First-principles data

r2SCAN+rVV10 predicts that La5In2Se2 [Cmce] has an indium 5p occupation number per atom of 2.2, an indium 5p band centre (filled states only, Fermi level at zero) of -1.32 eV, a selenium 4p occupation number per atom of 4.4 and a selenium 4p band centre (filled states only, Fermi level at zero) of -4.25 eV.